Simulation summary

## Hg2Cd6S7Se (P3m1)
SevenNet-0 (machine-learned potential) results
conventional cell volume: 431.2 Å³
number of atoms in the cell: 16

## nickel monoiodide (#225)
DFT-r2SCAN results
conventional cell volume (8 atoms): 161.0 Å³
volume per atom: 20.12 Å³

## Fe2Ga2O5 (P-3m1)
BEEF-vdW results
conventional cell volume: 106.2 Å³
number of formula units Z: 1

## Sr2MnReO6 (#225)
BEEF-vdW results
remark: doubtful
conventional cell volume (Z = 4): 514.5 Å³

## Ca2PdO4 (#65)
r²SCAN+D3(BJ) results
conventional cell volume (14 atoms): 197.4 Å³

## In2AlP3 (#8)
optPBE-vdW results
conventional cell volume: 261.6 Å³
number of formula units Z: 2

## GdAg2 (#139)
PET-OMATPES (a learned potential that was trained on r²SCAN), at its own relaxed structure and not DFT's results
conventional cell volume: 130.6 Å³
number of atoms in the cell: 6

## LaLuS3 (Pnma)
DFT-r2SCAN results
conventional cell volume (Z = 4): 465.6 Å³